DFT results

Within r2SCAN meta-GGA, the tungsten chromium boride WCrB2 [Amm2, no. 38] is found to have a volume of the unit cell (Z = 2) of 74.78 Å³.
intermetallic VZnAl2 [I-4m2, no. 119] was studied in r2SCAN meta-GGA, where its cell volume V equals 113.4 Å³ and its number of formula units Z equals 2.
intermetallic Mn4Co5Ga [R-3m, no. 166] was studied in r2SCAN meta-GGA, where its volume of the unit cell (hexagonal axes, 30 atoms) equals 350.7 Å³.
Within SevenNet-l3i5 (machine-learned potential), Zn3Al2Si3N8 [Pm, no. 6] is found to have a unit cell volume (Z = 1) of 169.7 Å³.
Within r2SCAN meta-GGA, the palladium selenide Pd2Se3 [R-3c, no. 167] is found to have a conventional cell volume (hexagonal axes, 30 atoms) of 612.9 Å³ and a volume per atom of 20.43 Å³.
Within DFT-LDA, the zirconium niobium hafnium silicide Zr2NbHfSi4 [Pm, no. 6] is found to have a cell volume (8 atoms) of 130.4 Å³.
Within r2SCAN+rVV10, the chromium zirconium arsenide CrZrAs2 [P-3m1, no. 164] is found to have a unit-cell volume (4 atoms) of 74.29 Å³ and a volume per atom of 18.57 Å³.
Within DFT-LDA, Ag2TlAsS4 [I222, no. 23] is found to have a volume of the conventional unit cell of 344.4 Å³ and a number of atoms in the cell of 16.
the barium tantalum bismuth oxide BaTaBiO6 [P312, no. 149] was studied in PET-MAD-S 1.6+D3(BJ) (machine-learned potential), where its cell volume V equals 147.7 Å³ and its number of atoms in the cell equals 9.
GaIn4AsSb4 [R3m, no. 160] was studied in PET-OMAD-S (machine-learned potential), where its unit cell volume (hexagonal axes, 30 atoms) equals 967.5 Å³.
Within r2SCAN+rVV10, the bismuth telluride Bi16Te23 [P-3m1, no. 164] is found to have a volume of the unit cell (Z = 1) of 1361 Å³.
CdPbGeO4 [Pmc21, no. 26] was studied in HSE06 hybrid DFT, where its conventional cell volume (Z = 2) equals 195.2 Å³.